Calculated properties

formula & space group & system & method & median heat-carrier MFP [nm] & median phonon group velocity (heat-carrying modes) [km s⁻¹] & median lifetime of heat-carrying phonons [ps] \\
\hline
Pr$_{4}$Si$_{3}$S$_{12}$ & R3c, #161 & at T = 600 K & r2SCAN & 2.3 & 1.6 & 1.5 \\